Calculated properties

Formula	Space group	Method	E_MCA [meV per magnetic atom]	Magnetic hardness parameter κ	Theoretical (BH)_max [kJ/m³]	μ₀M_spin [T]
La2MgFe2	Cmmm	r2SCAN + spin-orbit coupling	0.10	1.48	29	0.38